Simulation summary

According to DFT-r2SCAN, CaSc2Au2 (P4/mbm, no. 127) has a plasma frequency of 2.73 eV, a rms Fermi velocity of 2.72 ×10⁵ m/s, a resistivity times mean free path of 20.8 ×10⁻¹⁶ Ω m², a lowest plasma frequency of 2.22 eV, a highest plasma frequency of 3.53 eV and a resistivity times mean free path along best axis of 14.3 ×10⁻¹⁶ Ω m².

According to DFT-r2SCAN, Eu3VO5(OH)3 (P21/m, no. 11) has a plasma frequency of 0.21 eV, a rms Fermi velocity of 0.12 ×10⁵ m/s, a resistivity times mean free path of 153 ×10⁻¹⁶ Ω m², a lowest plasma frequency of 0.12 eV, a highest plasma frequency of 0.26 eV and a resistivity times mean free path along best axis of 108 ×10⁻¹⁶ Ω m².

According to DFT-r2SCAN, Ag5Ga (C2/m, no. 12) has a plasma frequency of 7.58 eV, a rms Fermi velocity of 11.9 ×10⁵ m/s, a resistivity times mean free path of 10.5 ×10⁻¹⁶ Ω m², a lowest plasma frequency of 7.43 eV, a highest plasma frequency of 7.73 eV and a resistivity times mean free path along best axis of 9.89 ×10⁻¹⁶ Ω m².

At the DFT-r2SCAN level, Mg5AgGa4 (P4/mmm, no. 123) shows a plasma frequency of 8.56 eV, a rms Fermi velocity of 13.1 ×10⁵ m/s, a resistivity times mean free path of 9.25 ×10⁻¹⁶ Ω m², a lowest plasma frequency of 7.76 eV, a highest plasma frequency of 8.93 eV and a resistivity times mean free path along best axis of 8.65 ×10⁻¹⁶ Ω m².

At the DFT-r2SCAN level, Ir2AgB2 (I4/mmm, no. 139) shows a plasma frequency of 4.98 eV, a rms Fermi velocity of 6.91 ×10⁵ m/s, a resistivity times mean free path of 14.6 ×10⁻¹⁶ Ω m², a lowest plasma frequency of 1.61 eV, a highest plasma frequency of 5.99 eV and a resistivity times mean free path along best axis of 10.1 ×10⁻¹⁶ Ω m².

According to r2SCAN+rVV10, K4UNp3S8 (R-3m) has a plasma frequency of 0.30 eV, a rms Fermi velocity of 1.73 ×10⁵ m/s, a lowest plasma frequency of 0.17 eV, a highest plasma frequency of 0.34 eV, a resistivity times mean free path along best axis of 851 ×10⁻¹⁶ Ω m² and a spin polarisation of current of 100 %.

At the DFT-r2SCAN level, ZrTiCo (P4/nmm, no. 129) shows a plasma frequency of 4.11 eV, a rms Fermi velocity of 3.53 ×10⁵ m/s, a resistivity times mean free path of 11.3 ×10⁻¹⁶ Ω m², a lowest plasma frequency of 3.48 eV, a highest plasma frequency of 5.13 eV and a resistivity times mean free path along best axis of 8.07 ×10⁻¹⁶ Ω m².

At the DFT-r2SCAN level, Nb3Mn8Ru (P3m1) shows a plasma frequency of 0.89 eV, a rms Fermi velocity of 0.93 ×10⁵ m/s, a resistivity times mean free path of 63.0 ×10⁻¹⁶ Ω m², a lowest plasma frequency of 0.85 eV, a highest plasma frequency of 0.97 eV and a resistivity times mean free path along best axis of 52.1 ×10⁻¹⁶ Ω m².

According to DFT-r2SCAN, Ba3Pd4P4 (C2/m, no. 12) has a plasma frequency of 3.07 eV, a rms Fermi velocity of 3.92 ×10⁵ m/s, a resistivity times mean free path of 21.9 ×10⁻¹⁶ Ω m², a lowest plasma frequency of 2.52 eV, a highest plasma frequency of 3.72 eV and a resistivity times mean free path along best axis of 16.0 ×10⁻¹⁶ Ω m².

According to DFT-r2SCAN, TbNiSn (Pnma, no. 62) has a plasma frequency of 3.41 eV, a rms Fermi velocity of 3.98 ×10⁵ m/s, a resistivity times mean free path of 17.9 ×10⁻¹⁶ Ω m², a lowest plasma frequency of 2.96 eV, a highest plasma frequency of 4.12 eV and a resistivity times mean free path along best axis of 11.8 ×10⁻¹⁶ Ω m².

At the r2SCAN+rVV10 level, ZrVTe4 (P2/m, no. 10) shows a plasma frequency of 2.54 eV, a rms Fermi velocity of 4.47 ×10⁵ m/s, a resistivity times mean free path of 37.7 ×10⁻¹⁶ Ω m², a lowest plasma frequency of 2.07 eV, a highest plasma frequency of 2.80 eV and a resistivity times mean free path along best axis of 32.7 ×10⁻¹⁶ Ω m².

According to DFT-r2SCAN, TiVGeC (P-3m1) has a plasma frequency of 4.03 eV, a rms Fermi velocity of 4.74 ×10⁵ m/s, a resistivity times mean free path of 15.1 ×10⁻¹⁶ Ω m², a lowest plasma frequency of 2.97 eV, a highest plasma frequency of 4.46 eV and a resistivity times mean free path along best axis of 12.1 ×10⁻¹⁶ Ω m².

At the DFT-r2SCAN level, Ca2Pd2Sb (C2/c) shows a plasma frequency of 2.24 eV, a rms Fermi velocity of 3.44 ×10⁵ m/s, a resistivity times mean free path of 36.1 ×10⁻¹⁶ Ω m², a lowest plasma frequency of 2.02 eV, a highest plasma frequency of 2.62 eV and a resistivity times mean free path along best axis of 29.0 ×10⁻¹⁶ Ω m².

At the DFT-r2SCAN level, Sr6PtAu3 (P21/c) shows a plasma frequency of 2.14 eV, a rms Fermi velocity of 3.42 ×10⁵ m/s, a resistivity times mean free path of 39.5 ×10⁻¹⁶ Ω m², a lowest plasma frequency of 1.79 eV, a highest plasma frequency of 2.45 eV and a resistivity times mean free path along best axis of 32.4 ×10⁻¹⁶ Ω m².

According to DFT-r2SCAN, ZrCoSn (P-62m) has a plasma frequency of 1.77 eV, a rms Fermi velocity of 3.16 ×10⁵ m/s, a resistivity times mean free path of 51.7 ×10⁻¹⁶ Ω m², a lowest plasma frequency of 0.87 eV, a highest plasma frequency of 2.81 eV and a resistivity times mean free path along best axis of 20.8 ×10⁻¹⁶ Ω m².

According to r2SCAN+rVV10, Y8BTe4S3 (R-3m) has a plasma frequency of 2.44 eV, a rms Fermi velocity of 4.26 ×10⁵ m/s, a resistivity times mean free path of 38.9 ×10⁻¹⁶ Ω m², a lowest plasma frequency of 1.58 eV, a highest plasma frequency of 2.78 eV and a resistivity times mean free path along best axis of 30.7 ×10⁻¹⁶ Ω m².